Within r2SCAN, Er₆Cu₁₆Al₇ (Fm3̄m, #225) is found to have an electron-phonon resistivity at 300 K of 58.0 μΩ cm.
V₄WRu (P4/mmm, #123) was studied in PBEsol, where its electron-phonon resistivity at 300 K equals 7.1 μΩ cm.
BaNbO₃ (Cmmm, #65) (with the lattice vectors of SrNbO₃) was studied in r2SCAN, where its electron-phonon resistivity at 300 K equals 7.8 μΩ cm.
In experiments on WC (P-6m2), the resistivity is 19.2 μΩ cm (printed as conductivity). Within r2SCAN, hexagonal tungsten carbide is found to have an electron-phonon resistivity at 300 K of 13.0 μΩ cm.
HfTiCu4In2 (P4/mmm) was studied in PBEsol, where its electron-phonon resistivity at 300 K equals 17.2 μΩ cm.
Within r2SCAN, SrIrZn₂ (R3m, #160) is found to have an electron-phonon resistivity at 300 K of 33.0 μΩ cm.
ScCoB₄ (Pbam, #55) was studied in PBEsol, where its electron-phonon resistivity at 300 K equals 34.3 μΩ cm.